formula & space group & functional & remark & magnetic moment per formula unit [μB] \\
\hline
KInI4 & I41/amd & r²SCAN & - & 0.00 \\
tetragonal TiO(SO$_{4}$) & P4/n, #85 & r2SCAN+rVV10 & - & 0.00 \\
tetragonal Sr$_{6}$Cu$_{3}$N$_{5}$ & P4$_{2}$mc, #105 & r²SCAN & - & 0.00 \\
Sc2IrCo & Fm-3m & PBEsol+SOC & - & 0.25 \\
rhombohedral Mn$_{5}$Nb$_{2}$O$_{12}$ & R-3, #148 & r²SCAN & - & 9.00 \\
monoclinic NbS$_{2}$I$_{2}$ & C2/m, #12 & r²SCAN & - & 0.00 \\
tetragonal VPd$_{6}$Cd & P4/mmm, #123 & r²SCAN & - & 0.00 \\
monoclinic CaGe(PO$_{4}$)$_{2}$ & C2/c, #15 & r2SCAN+rVV10 & - & 0.00 \\
Gd5Ru3Ga2 & I213 & PBE+U & another spin order may be lower & 36.0 \\
WSi2O7 & P4212 & r²SCAN & - & 0.00 \\
monoclinic GeVF$_{5}$ & C2/c, #15 & r²SCAN & the magnetic order is undecided & 2.00 \\
KAg(CO3)F & Ima2 & r²SCAN & - & 0.00 \\